HSE06 hybrid DFT gives Ag2CdSiSe3Te (Cm) (1 GPa) an effective mass of electrons of 0.13 m₀.
r2SCAN+rVV10 predicts that LaRhTe (F-43m) has an effective mass of electrons of 0.40 m₀.